Simulation summary

ordered GeSe₀.₅S₀.₅ [R3m, rhombohedral] by rev-vdW-DF2 → ΔHf -0.27 eV per atom
GaCr₄Se₈ [F4̄3m, cubic], 300 K by r2SCAN → frequency ω at which the normalized cumulative κL of 100 nm grains reaches 50% 53 cm^-1, frequency ω at which the normalized cumulative κL of 100 nm grains reaches 90% 114 cm^-1
ordered V₂In₀.₅Ga₀.₅C [P6̄m2, hexagonal], superlattice, 1/1 stacking by SCAN (remark: doubtful: it includes the strain energy of another functional's geometry) → ΔHf -0.51 eV per atom
RhNiCu₂(112̄0) surface [R3̄m, rhombohedral], 5.1-Å-thick slab by r2SCAN → surface energy 2.13 J/m²
ordered LaMn₂Ge₀.₅Si₀.₅C [Amm2, orthorhombic] by r2SCAN → atomic volume 16.5 A^3/atom
MgCoFe₂Ti₃(PO₄)₆ [P1, triclinic] by r²SCAN+U → electric field gradient Vzz at Mg -1.35 ×10²¹ V/m², EFG asymmetry parameter η at the Mg site 0.55, absolute value of eQV_zz/h at the magnesium nucleus 6.49 MHz, highest ν_NQR(Mg) 1.85 MHz, electric field gradient Vzz at Co 8.65 ×10²¹ V/m², EFG asymmetry parameter η at the Co site 0.70
Ba₂AgSb [Fm3̄m, cubic] by HSE06 → high-frequency relative permittivity 21.2, index of refraction (n) 4.60, birefringence 0.000, optical reflectivity at photon energies below Eg 0.413, electronic polarizability volume 29.3 Å³ per formula unit
SrY2O4 [Fd-3m], Mg on Y's site, in the growth that favours it most by r²SCAN with HSE06 band edges → E_form at the VBM (q = +1) 2.00 eV, E_form at the VBM (q = 0) 2.29 eV, E_form at the VBM (q = -1) 3.46 eV
RhPt3 [Pm-3m] by LDA → minimum optical phonon frequency ω_min at the Γ point (imaginary modes negative) 134.0 cm^-1
CaPd4AlSn2 [R-3m] by r2SCAN → bulk modulus K 76 GPa
Ba₂CdIn [Fm3̄m, cubic] by r²SCAN+D4 → ΔHf -0.43 eV per atom
Y₄CoRh [C2/c, monoclinic] by r2SCAN → ρλ product along the least favorable axis 58.4 ×10⁻¹⁶ Ω m², current spin polarisation P -48 %
CaCo₂Si₂ [I4/mmm, tetragonal], biaxially strained by -2.4% in the (001) plane by PBEsol → minimum optical phonon frequency ω_min at the Γ point (imaginary modes negative) 222.5 cm^-1
SrNi2Si [Pmmn], (011) surface, ending in Sr over Ni by r2SCAN → shift of the outer Sr atoms toward the vacuum, relative to the slab midplane -0.09 Å
La₄ZnTe₃ [Cmmm, orthorhombic] by r²SCAN+rVV10 → Fermi-level DOS including spin-orbit effects 0.49 per eV per atom
Al5C3N [P63mc], Al vacancy, site 2b at 1/3 2/3 0.89, in the growth that favours it most by r²SCAN with HSE06 band edges (remark: further charges may be stable) → formation energy for EF in the middle of the band gap 2.61 eV